Calculated properties

[r²SCAN, from the elastic constants] 1T-NiLi2O2: polycrystalline longitudinal sound velocity = 7.53 km/s, polycrystalline transverse sound velocity = 4.40 km/s, elastic Debye temperature = 715 K